Simulation summary

BiCu₃Se₄ (Pmn2₁) by DFT (r2SCAN) → phonon entropy at 50 K 60.8 J/(mol K), phonon entropy at 100 K 141.6 J/(mol K), phonon entropy at 200 K 258.4 J/(mol K), phonon entropy at 298 K 333.6 J/(mol K), phonon entropy at 600 K 470.4 J/(mol K), phonon entropy at 1000 K 571.2 J/(mol K)
TbNiBC (P4/nmm) by DFT (r2SCAN) → hull distance 0.0 meV per atom, electronic density of states at the Fermi level N(EF) 0.17 per eV per atom, band-structure Sommerfeld coefficient γ_band 1.60 mJ/(mol K²), D_calc 8.24 g/cm3
AgScP2O7 (P21/c) by DFT (r2SCAN) → heat capacity at constant volume (50 K) 40 J/(mol K), heat capacity at constant volume (100 K) 84 J/(mol K), heat capacity at constant volume (200 K) 145 J/(mol K), heat capacity at constant volume (298 K) 183 J/(mol K), heat capacity at constant volume (600 K) 238 J/(mol K), heat capacity at constant volume (1000 K) 260 J/(mol K)
1T-tantalum carbosulfide (Ta2CS2) (P3̄m1) by r²SCAN+rVV10 → hull distance 14 meV per atom, cohesive energy (E_coh) 7.19 eV/atom, electronic density of states at the Fermi level N(EF) 0.26 per eV per atom, band-structure Sommerfeld coefficient γ_band 3.05 mJ/(mol K²), D_calc 9.08 g/cm3, formation energy E_f calculated with spin–orbit coupling (SOC) -1.076 eV/atom
Sr₂TaIr₄Ge₃ (P4̄m2) by DFT (r2SCAN) → hull distance 80 meV per atom, cohesive energy (E_coh) 5.82 eV/atom, electronic density of states at the Fermi level N(EF) 0.54 per eV per atom, band-structure Sommerfeld coefficient γ_band 12.8 mJ/(mol K²), D_calc 11.59 g/cm3, formation energy E_f calculated with spin–orbit coupling (SOC) -0.639 eV/atom
InV(PO₄)₂ (C2/m) by r²SCAN+U → heat capacity at constant volume (50 K) 22 J/(mol K), heat capacity at constant volume (100 K) 71 J/(mol K), heat capacity at constant volume (200 K) 146 J/(mol K), heat capacity at constant volume (298 K) 193 J/(mol K), heat capacity at constant volume (600 K) 259 J/(mol K), heat capacity at constant volume (1000 K) 283 J/(mol K)
NiPd₂Cu₃ (P4/mmm) by DFT (r2SCAN) → hull distance 57 meV per atom, cohesive energy (E_coh) 4.13 eV/atom, electronic density of states at the Fermi level N(EF) 0.47 per eV per atom, band-structure Sommerfeld coefficient γ_band 6.66 mJ/(mol K²), D_calc 10.23 g/cm3
Hf3MoC3N (Amm2) by PBEsol+DMFT → Sommerfeld coefficient 8.176 mJ/(mol K²)
Nb3VC2N2 (R-3m) by PBEsol+DMFT → Sommerfeld coefficient 23.248 mJ/(mol K²)
LaFeCoSi2 (I-4m2) by DFT (r2SCAN) → hull distance 34 meV per atom, cohesive energy (E_coh) 5.09 eV/atom, electronic density of states at the Fermi level N(EF) 0.65 per eV per atom, band-structure Sommerfeld coefficient γ_band 7.65 mJ/(mol K²), D_calc 6.28 g/cm3
LaPd₇O₁₂ (Im3̄) by DFT (r2SCAN) → hull distance 6 meV per atom, cohesive energy (E_coh) 4.27 eV/atom, electronic density of states at the Fermi level N(EF) 0.40 per eV per atom, band-structure Sommerfeld coefficient γ_band 18.6 mJ/(mol K²), D_calc 7.98 g/cm3
CeY₂N₃ (P3̄m1) by DFT (r2SCAN) → hull distance 12 meV per atom, cohesive energy (E_coh) 6.29 eV/atom, electronic density of states at the Fermi level N(EF) 0.33 per eV per atom, band-structure Sommerfeld coefficient γ_band 4.62 mJ/(mol K²), D_calc 6.55 g/cm3